Simulation summary

LiSrCrF6 (P312), neutral H interstitial, 27-atom cell by r2SCAN => largest shift of a host atom 0.665 Å